Compound, Space group, Case, Method, Remark, Result, expt.
zircon-type HfSiO4, -, F_O–Ti_Hf pair, r²SCAN, the host may rearrange around F_O(-1), binding energy (positive if they attract) (F_O(-1) + Ti_Hf(-2) → F_O–Ti_Hf(-3)) -0.82 eV, -
orthorhombic CsB3O5, P212121, -, r²SCAN, -, static dielectric constant 6, -
triclinic Co2GeO3, P-1, -, r²SCAN+U, -, rms displacement along one axis at 298 K (Co) 0.091 Å; rms displacement along one axis at 298 K (Ge) 0.084 Å; rms displacement along one axis at 298 K (O) 0.093 Å, -
melt-quenched amorphous FeNiB (atomic ratio Fe:Ni:B = 70:5:25), -, -, r²SCAN, a learned potential made the glass, density 7.319 g/cm³; mean coordination 12.055; mean bond length 2.438 Å; formation energy -0.007 eV/atom, -
Mn6N, C2/m, -, r²SCAN, -, magnetic moment 0.0 μB/atom, -
Ta4FeRu3, I4/mmm, -, r²SCAN+SOC, -, "orbital moments (spins along c, Ta) 0.006 μB; orbital moments (spins along c, Fe) 0.074 μB", -
tetragonal RbK2OBr, P4/mmm, -, HSE, -, theoretical band gap 1.9 eV, -
KAcSe4, P4/nbm, -, r²SCAN+rVV10, -, "electrons per atom (filled shells, K 3p) 6.0; band centre from the valence band top (filled shells, K 3p) -13.73 eV; electrons per atom (filled shells, Ac 6d) 1.9; electrons per atom (filled shells, Ac 5f) 0.4; band centre from the valence band top (filled shells, Ac 5f) -2.62 eV; electrons per atom (filled shells, Se 4p) 4.4", -
hexagonal CaAg4Al6, P-6m2, -, r²SCAN, -, states at the Fermi level 0.32 per eV per atom, -
orthorhombic perovskite NaTaO3, Pnma, -, PBE0, -, theoretical least direct gap 4.93 eV; theoretical band gap with spin-orbit coupling 4.82 eV; density 7.12 g/cm³; energy above competing phases -52 meV/atom, "band gap = 4.1 eV (orthorhombic, direct), band gap = 4.0 eV (perovskite, powder, solid-state synthesis at 850 °C), density = 7.127 g/cm³ (single crystal)"
tetragonal SrHg2In2 (100) surface, I4/mmm, 6.9 Å thick, r²SCAN, doubtful, density of states within about 0.2 eV of the Fermi level 0.636 states/eV per atom, -
orthorhombic Cd2HgSeTe2, Imm2, -, r²SCAN-L, -, electron effective mass 0.04 m_e, -